r²SCAN predicts that the (201) surface of Ti4C3 (Cmmm) has a work function of 3.97 eV.
r²SCAN gives the (001) surface plane of tetragonal V-Ni compound V8Ni (I4/mmm) (ISPIN = 1) a work function of 3.76 eV.
r²SCAN gives the (11-26) surface plane of rhombohedral sodium vanadium selenide (NaVSe2) (R-3m) (top layer Se, then NaV) a work function of 4.34 eV.
PBEsol predicts that the (001) surface of Ir8Pd (I4/mmm) (7.7 Å film) has a work function of 5.63 eV.
r²SCAN+rVV10 gives the (01-12) surface plane of rhombohedral silver telluride (Ag2Te3) (R-3m) a work function of 4.73 eV.
r²SCAN gives the (21-32) surface of Y5Ga3 (P63/mcm) a work function of 3.26 eV.
r²SCAN predicts that the (100) surface plane of orthorhombic Y-Zn compound YZn3 (Pnma) (top layer Zn, then Zn) has a work function of 3.66 eV.
r²SCAN predicts that the (0001) surface plane of trigonal Mg-Pd-Cu compound Mg2Pd3Cu (P-3m1) (top layer Pd, then Mg) has a work function of 4.15 eV.
r²SCAN gives the (0001) surface plane of hexagonal BCo6Si2 (P-62m) (top layer half a plane of Co3B, then Co3Si2) a work function of 4.33 eV.
r²SCAN gives the (110) surface plane of monoclinic neodymium cobalt carbide (NdCoC2) (Cc) (top layer Nd, then Co) a work function of 2.57 eV.
r²SCAN predicts that the (110) surface plane of antiperovskite CuMn3N (Pm-3m) (top layer 2 Mn, then MnCuN) has a work function of 3.97 eV.
r²SCAN gives the (110) surface plane of orthorhombic La-Pt-Cu compound LaPt2Cu3 (Cmmm) (top layer Cu, then PtCu) a work function of 4.65 eV.
r²SCAN gives the (331) surface plane of orthorhombic copper ruthenium oxide (CuRuO4) (Cmmm) a work function of 6.25 eV.
r²SCAN predicts that the (110) surface plane of orthorhombic La-Zn compound LaZn4 (Cmcm) (film thickness 5.3 Å) has a work function of 3.48 eV.
r²SCAN gives the (101) surface plane of tetragonal La-Ru-Sn compound La5Ru2Sn (I4/mcm) (top layer La, then Ru) a work function of 2.58 eV.
PBEsol predicts that a film with its surfaces parallel to the (110) planes of Ti-V-Mo compound TiV2Mo (roughly 9 Å in thickness, outermost Ti sites occupied by Hf) has a work function of 4.40 eV.
PBEsol predicts that the (31-1) surface plane of monoclinic Ti-Sn compound Ti5Sn2 (C2/m) has a work function of 4.30 eV.
r²SCAN gives the (110) surface plane of monoclinic barium lanthanum platinum oxide (Ba3LaPt2O9) (C2/c) (top layer BaO (out of BaPtO), then Ba (out of BaPt), O, 2 O, Pt (out of BaPt), Pt (out of BaPtO) and 2 O) a work function of 3.12 eV.
r²SCAN+rVV10 gives the (101) surface plane of tetragonal hafnium antimonide (HfSb2) (P4/nmm) a work function of 4.75 eV.
r²SCAN gives the (100) surface plane of tetragonal plutonium iridium silicide (PuIr2Si2) (P4/nmm) (film thickness 6.1 Å) (remark: not the ground state) a work function of 4.05 eV.
r²SCAN+rVV10 gives the (100) surface of AgTe3 (Im-3m) a work function of 4.60 eV.
vdW-DF3-opt1 predicts that a film with its surfaces parallel to the (100) planes of yttrium zirconium germanide (YZrGe) (slab thickness of about 8 Å, indexed in the ordered cell, Y atoms nearest the surface replaced with La) has a work function of 3.26 eV.
r²SCAN predicts that the (201) surface plane of monoclinic Ca-Cu-Sn compound Ca6Cu2Sn7 (C2/m) (top layer Ca, then Ca and Ca) has a work function of 2.75 eV.
r²SCAN predicts that the (11-20) surface plane of kappa-phase Mo4O3Zr9 (top layer half a plane of Zr, then Mo) has a work function of 3.31 eV.
PBEsol gives the (110) surface of KNi2P4 (I4/mmm) (no spin) a work function of 3.42 eV.
r²SCAN gives the (010) surface plane of orthorhombic rhodium zinc boride (Rh8Zn5B4) (Cmmm) (top layer half a plane of Zn, then 2 Rh) a work function of 4.04 eV.
r²SCAN gives the (110) surface of V5Ge (Cmmm) (ending in Ge over V) a work function of 4.79 eV.
RPBE predicts that the (101) surface plane of orthorhombic Ru-Cu-Al compound Ru5CuAl6 (Immm) has a work function of 4.18 eV.
PBEsol predicts that a (110) film of Sr2Ir (about 8 Å thick, with Pt for the outermost Ir) has a work function of 2.77 eV.
r²SCAN predicts that the (0001) surface plane of rhombohedral tantalum niobium carbide (TaNbC2) (R-3m) (top layer half a plane of Nb, then C) has a work function of 3.33 eV.
r²SCAN gives the (10-10) surface of NiCoAsO6 (P-31c) (ending in AsO2 (out of CoAsO4) over CoO2 (out of CoAsO4) and Ni2O4) a work function of 7.11 eV.
SCAN+rVV10 gives the (110) surface plane of tetragonal Ca-Ir-Sn compound CaIr2Sn2 (P4/nmm) (film thickness 6.5 Å) a work function of 3.96 eV.